{"formula": "a-HfSiNO (atomic ratio Hf:Si:N:O = 18.2:18.2:18.2:45.5)", "case": "Si-on-O antisite", "xc": "DFT-HSE06", "remark": "this method missed its lab check in oxides; a learned potential made the glass", "σ of the vertical level E − EV over sites, q = +2 → +1 [eV]": 0.19, "σ of the vertical level E − EV over sites, q = +1 → +2 [eV]": 0.72, "σ of the vertical level E − EV over sites, q = +1 → 0 [eV]": 0.40, "σ of the vertical level E − EV over sites, q = 0 → +1 [eV]": 0.72, "σ of the vertical level E − EV over sites, q = -1 → 0 [eV]": 0.57, "σ of the vertical level E − EV over sites, q = -2 → -1 [eV]": 0.44}